DFT results

Compound	Space group	Functional	Remark	Result
HgSnS	P21/m, No. 11	HSE06 + SOC	-	undoped Seebeck coefficient (third, 300 K) -32 μV/K; undoped Seebeck coefficient (third, 600 K) -57 μV/K; undoped Seebeck coefficient (third, 900 K) -74 μV/K
germanium(II) telluride	Pnma, No. 62	r2SCAN + SOC	The undoped crystal's own electrons and holes change the coefficient by 10 μV/K or more up to 10¹⁹ per cm³ at 600 K and up to 10²⁰ at 900 K, and the second set's often at heavier doping and lower temperature too. Those values, of which some even have their sign reversed, hang on the gap, and on giving electrons and holes the same relaxation time. r2SCAN usually makes a gap too narrow. HSE06 gives these bands a gap of 0.48 eV	undoped Seebeck coefficient (c, 300 K) 514 μV/K; undoped Seebeck coefficient (c, 600 K) 326 μV/K; undoped Seebeck coefficient (c, 900 K) 245 μV/K
Cd2TeSe	I-42d	r2SCAN + SOC	The undoped crystal's own electrons and holes change the coefficient by 10 μV/K or more up to 10¹⁸ per cm³ at 900 K, and the second set's often at heavier doping and lower temperature too. Those values hang on the gap, and on giving electrons and holes the same relaxation time. r2SCAN usually makes a gap too narrow. HSE06 gives these bands a gap of 1.27 eV	undoped Seebeck coefficient (a, 600 K) -576 μV/K; undoped Seebeck coefficient (a, 900 K) -383 μV/K; undoped Seebeck coefficient (c, 600 K) -568 μV/K; undoped Seebeck coefficient (c, 900 K) -376 μV/K
CuGeAsS	R3m, No. 160	r2SCAN + SOC	The undoped crystal's own electrons and holes change the coefficient by 10 μV/K or more up to 10²⁰ per cm³ at 300 K, up to 10²⁰ at 600 K and up to 10²¹ at 900 K, and the second set's often at heavier doping and lower temperature too. Those values, of which some even have their sign reversed, hang on the overlap, and on giving electrons and holes the same relaxation time. r2SCAN can close a real gap. HSE06 gives these bands a gap of 0.40 eV	undoped Seebeck coefficient (a, 300 K) -56 μV/K; undoped Seebeck coefficient (a, 600 K) -64 μV/K; undoped Seebeck coefficient (a, 900 K) -70 μV/K; undoped Seebeck coefficient (c, 300 K) -110 μV/K; undoped Seebeck coefficient (c, 600 K) -117 μV/K; undoped Seebeck coefficient (c, 900 K) -120 μV/K
Mg3AsN	P4/mbm	r2SCAN + SOC	-	undoped Seebeck coefficient (a, 900 K) -379 μV/K; undoped Seebeck coefficient (c, 900 K) -693 μV/K
silver metaniobate	Cmcm, No. 63	r2SCAN + SOC	The undoped crystal's own electrons and holes change the coefficient by 10 μV/K or more up to 10¹⁸ per cm³ at 900 K, and the second set's often at heavier doping and lower temperature too. Those values hang on the gap, and on giving electrons and holes the same relaxation time. r2SCAN usually makes a gap too narrow. HSE06 gives these bands a gap of 2.36 eV	undoped Seebeck coefficient (a, 900 K) -800 μV/K; undoped Seebeck coefficient (b, 900 K) -794 μV/K; undoped Seebeck coefficient (c, 900 K) -719 μV/K
Y4C7	P21/c, No. 14	HSE06 + SOC	-	undoped Seebeck coefficient (best conducting, 600 K) -296 μV/K; undoped Seebeck coefficient (best conducting, 900 K) -194 μV/K; undoped Seebeck coefficient (second, 600 K) 439 μV/K; undoped Seebeck coefficient (second, 900 K) 182 μV/K; undoped Seebeck coefficient (third, 600 K) 138 μV/K
Bi3O3S	R-3, No. 148	HSE06 + SOC	-	undoped Seebeck coefficient (300 K) 0 μV/K; undoped Seebeck coefficient (600 K) -1 μV/K; undoped Seebeck coefficient (900 K) 1 μV/K
TiS3	Cmcm	r2SCAN + SOC	The undoped crystal's own electrons and holes change the coefficient by 10 μV/K or more up to 10¹⁹ per cm³ at 600 K and up to 10¹⁹ at 900 K, and the second set's often at heavier doping and lower temperature too. Those values hang on the gap, and on giving electrons and holes the same relaxation time. r2SCAN usually makes a gap too narrow. HSE06 gives these bands a gap of 1.00 eV	undoped Seebeck coefficient (300 K) 72 μV/K; undoped Seebeck coefficient (600 K) 32 μV/K; undoped Seebeck coefficient (900 K) 22 μV/K
calcium dicarbide	I4/mmm, No. 139	r2SCAN + SOC	-	undoped Seebeck coefficient (900 K) -708 μV/K
Al2SbP	P-4m2, No. 115	r2SCAN + SOC	The undoped crystal's own electrons and holes change the coefficient by 10 μV/K or more up to 10¹⁸ per cm³ at 900 K, and the second set's often at heavier doping and lower temperature too. Those values hang on the gap, and on giving electrons and holes the same relaxation time. r2SCAN usually makes a gap too narrow. HSE06 gives these bands a gap of 1.05 eV	undoped Seebeck coefficient (a, 600 K) -38 μV/K; undoped Seebeck coefficient (a, 900 K) -13 μV/K; undoped Seebeck coefficient (c, 600 K) -362 μV/K; undoped Seebeck coefficient (c, 900 K) -266 μV/K
Ga7Te10	R32, No. 155	r2SCAN + SOC	The undoped crystal's own electrons and holes change the coefficient by 10 μV/K or more up to 10¹⁹ per cm³ at 900 K, and the second set's often at heavier doping and lower temperature too. Those values hang on the gap, and on giving electrons and holes the same relaxation time. r2SCAN usually makes a gap too narrow. In the DFT code and without spin-orbit coupling, HSE06 gives these bands a gap of 1.58 eV	undoped Seebeck coefficient (600 K) -314 μV/K; undoped Seebeck coefficient (900 K) -243 μV/K
BaCaMgP2	Cmc21	HSE06 + SOC	-	undoped Seebeck coefficient (a, 900 K) -699 μV/K; undoped Seebeck coefficient (b, 900 K) -348 μV/K; undoped Seebeck coefficient (c, 900 K) 425 μV/K
HfSnS3	Pnma, No. 62	HSE06 + SOC	-	undoped Seebeck coefficient (a, 900 K) 768 μV/K; undoped Seebeck coefficient (b, 900 K) -601 μV/K; undoped Seebeck coefficient (c, 900 K) 759 μV/K
SbAs3Se6	P21/m	HSE06 + SOC	-	undoped Seebeck coefficient (600 K) -397 μV/K; undoped Seebeck coefficient (900 K) -292 μV/K
Ba7Pd(BO3)6	R-3, No. 148	r2SCAN + SOC	The holes are so heavy that they may hop rather than move in bands, which the calculation assumes	undoped Seebeck coefficient (a, 900 K) 1030 μV/K; undoped Seebeck coefficient (c, 900 K) 1063 μV/K
LaTeCl	P4/nmm, No. 129	r2SCAN + SOC	The undoped crystal's own electrons and holes change the coefficient by 10 μV/K or more up to 10¹⁹ per cm³ at 900 K, and the second set's often at heavier doping and lower temperature too. Those values hang on the gap, and on giving electrons and holes the same relaxation time. r2SCAN usually makes a gap too narrow. HSE06 gives these bands a gap of 0.89 eV	undoped Seebeck coefficient (600 K) -168 μV/K; undoped Seebeck coefficient (900 K) -129 μV/K
Mg2PtSi	P63/mmc, No. 194	r2SCAN + SOC	The undoped crystal's own electrons and holes change the coefficient by 10 μV/K or more up to 10²¹ per cm³ at 300 K, up to 10²¹ at 600 K and up to 10²¹ at 900 K, and the second set's often at heavier doping and lower temperature too. Those values hang on the overlap, and on giving electrons and holes the same relaxation time	undoped Seebeck coefficient (a, 300 K) 3 μV/K; undoped Seebeck coefficient (a, 600 K) 6 μV/K; undoped Seebeck coefficient (a, 900 K) 8 μV/K; undoped Seebeck coefficient (c, 300 K) -22 μV/K; undoped Seebeck coefficient (c, 600 K) -50 μV/K; undoped Seebeck coefficient (c, 900 K) -77 μV/K
AgCuZnSnTe4	I-4	HSE06 + SOC	-	undoped Seebeck coefficient (300 K) -252 μV/K; undoped Seebeck coefficient (600 K) -122 μV/K; undoped Seebeck coefficient (900 K) -77 μV/K
HgCdTe2	P3m1	r2SCAN + SOC	The undoped crystal's own electrons and holes change the coefficient by 10 μV/K or more up to 10¹⁹ per cm³ at 300 K, up to 10¹⁹ at 600 K and up to 10²⁰ at 900 K, and the second set's often at heavier doping and lower temperature too. Those values, of which some even have their sign reversed, hang on the gap, and on giving electrons and holes the same relaxation time. r2SCAN usually makes a gap too narrow. HSE06 gives these bands a gap of 0.34 eV	undoped Seebeck coefficient (a, 300 K) -94 μV/K; undoped Seebeck coefficient (a, 600 K) -85 μV/K; undoped Seebeck coefficient (a, 900 K) -81 μV/K; undoped Seebeck coefficient (c, 300 K) -112 μV/K; undoped Seebeck coefficient (c, 600 K) -95 μV/K; undoped Seebeck coefficient (c, 900 K) -83 μV/K
Li6Nb2O7	P-1, No. 2	r2SCAN + SOC	The undoped crystal's own electrons and holes change the coefficient by 10 μV/K or more up to 10¹⁹ per cm³ at 600 K and up to 10²⁰ at 900 K, and the second set's often at heavier doping and lower temperature too. Those values hang on the gap, and on giving electrons and holes the same relaxation time. r2SCAN usually makes a gap too narrow. HSE06 gives these bands a gap of 1.28 eV	undoped Seebeck coefficient (300 K) 42 μV/K; undoped Seebeck coefficient (600 K) 50 μV/K; undoped Seebeck coefficient (900 K) 59 μV/K
beta-stannous sulfide	-	r2SCAN + SOC	The undoped crystal's own electrons and holes change the coefficient by 10 μV/K or more up to 10¹⁸ per cm³ at 600 K and up to 10¹⁹ at 900 K, and the second set's often at heavier doping and lower temperature too. Those values hang on the gap, and on giving electrons and holes the same relaxation time. r2SCAN usually makes a gap too narrow. HSE06 gives these bands a gap of 0.55 eV	undoped Seebeck coefficient (a, 300 K) 453 μV/K; undoped Seebeck coefficient (a, 600 K) 277 μV/K; undoped Seebeck coefficient (a, 900 K) 210 μV/K; undoped Seebeck coefficient (b, 300 K) -561 μV/K; undoped Seebeck coefficient (b, 600 K) -379 μV/K; undoped Seebeck coefficient (b, 900 K) -317 μV/K
LaCuSn	P63/mmc, No. 194	HSE06 + SOC	-	undoped Seebeck coefficient (a, 300 K) -14 μV/K; undoped Seebeck coefficient (a, 600 K) -24 μV/K; undoped Seebeck coefficient (a, 900 K) -28 μV/K; undoped Seebeck coefficient (c, 300 K) 9 μV/K; undoped Seebeck coefficient (c, 600 K) 13 μV/K; undoped Seebeck coefficient (c, 900 K) 5 μV/K
NaSmTe2	R-3m	HSE06 hybrid DFT	-	undoped Seebeck coefficient (900 K) -237 μV/K
Sn5Se7	C2/m	HSE06 + SOC	-	undoped Seebeck coefficient (best conducting, 600 K) 15 μV/K; undoped Seebeck coefficient (best conducting, 900 K) 26 μV/K
CaZnGe	P63/mmc	r2SCAN + SOC	The undoped crystal's own electrons and holes change the coefficient by 10 μV/K or more up to 10²⁰ per cm³ at 300 K, up to 10²⁰ at 600 K and up to 10²⁰ at 900 K, and the second set's often at heavier doping and lower temperature too. Those values, of which some even have their sign reversed, hang on the overlap, and on giving electrons and holes the same relaxation time. r2SCAN can close a real gap. HSE06 gives these bands no gap	undoped Seebeck coefficient (300 K) -25 μV/K; undoped Seebeck coefficient (600 K) -28 μV/K; undoped Seebeck coefficient (900 K) -26 μV/K
K2SrCdSb2	Pmc21, No. 26	r2SCAN + SOC	The undoped crystal's own electrons and holes change the coefficient by 10 μV/K or more up to 10¹⁸ per cm³ at 600 K and up to 10¹⁹ at 900 K, and the second set's often at heavier doping and lower temperature too. Those values hang on the gap, and on giving electrons and holes the same relaxation time. r2SCAN usually makes a gap too narrow. HSE06 gives these bands a gap of 0.73 eV	undoped Seebeck coefficient (a, 300 K) -555 μV/K; undoped Seebeck coefficient (a, 600 K) -307 μV/K; undoped Seebeck coefficient (a, 900 K) -230 μV/K; undoped Seebeck coefficient (b, 300 K) -908 μV/K; undoped Seebeck coefficient (b, 600 K) -512 μV/K; undoped Seebeck coefficient (b, 900 K) -364 μV/K
Cs2Te5	Cmcm, No. 63	HSE06 + SOC	-	undoped Seebeck coefficient (a, 600 K) 650 μV/K; undoped Seebeck coefficient (a, 900 K) 397 μV/K; undoped Seebeck coefficient (b, 600 K) -619 μV/K; undoped Seebeck coefficient (b, 900 K) -452 μV/K; undoped Seebeck coefficient (c, 600 K) 54 μV/K; undoped Seebeck coefficient (c, 900 K) 15 μV/K
CaAl2Si2-type BaMg2As2	-	r2SCAN + SOC	-	undoped Seebeck coefficient (a, 900 K) -376 μV/K; undoped Seebeck coefficient (c, 900 K) 454 μV/K
K2NaInAs2	Ibam, No. 72	r2SCAN + SOC	The undoped crystal's own electrons and holes change the coefficient by 10 μV/K or more up to 10¹⁸ per cm³ at 900 K, and the second set's often at heavier doping and lower temperature too. Those values hang on the gap, and on giving electrons and holes the same relaxation time. r2SCAN usually makes a gap too narrow. HSE06 gives these bands a gap of 1.37 eV	undoped Seebeck coefficient (a, 900 K) -511 μV/K; undoped Seebeck coefficient (b, 900 K) -701 μV/K; undoped Seebeck coefficient (c, 900 K) -578 μV/K
CoGa3	P42/mnm, No. 136	r2SCAN + SOC	The undoped crystal's own electrons and holes change the coefficient by 10 μV/K or more up to 10²¹ per cm³ at 300 K, up to 10²¹ at 600 K and up to 10²¹ at 900 K, and the second set's often at heavier doping and lower temperature too. Those values, of which some even have their sign reversed, hang on the overlap, and on giving electrons and holes the same relaxation time	undoped Seebeck coefficient (a, 300 K) -13 μV/K; undoped Seebeck coefficient (a, 600 K) -28 μV/K; undoped Seebeck coefficient (a, 900 K) -42 μV/K; undoped Seebeck coefficient (c, 300 K) 8 μV/K; undoped Seebeck coefficient (c, 600 K) 6 μV/K; undoped Seebeck coefficient (c, 900 K) -11 μV/K
AgAuTe4	P2/c	r2SCAN + SOC	The undoped crystal's own electrons and holes change the coefficient by 10 μV/K or more up to 10²⁰ per cm³ at 300 K, up to 10²⁰ at 600 K and up to 10²⁰ at 900 K, and the second set's often at heavier doping and lower temperature too. Those values, of which some even have their sign reversed, hang on the overlap, and on giving electrons and holes the same relaxation time. r2SCAN can close a real gap. HSE06 gives these bands a gap of 0.05 eV	undoped Seebeck coefficient (300 K) 4 μV/K; undoped Seebeck coefficient (600 K) -6 μV/K; undoped Seebeck coefficient (900 K) -9 μV/K